Calculated properties

formula	theory	result
ZrS2/PtTeS van der Waals heterostructure	HSE06 with r2SCAN's spin-orbit shift	calculated band gap of PtTeS 1.23 eV; calculated band gap of ZrS2 1.98 eV
BiTeBr/HfSe2 van der Waals heterostructure	HSE06 with r2SCAN's spin-orbit shift	calculated band gap of HfSe2 1.13 eV; calculated band gap of BiTeBr 1.41 eV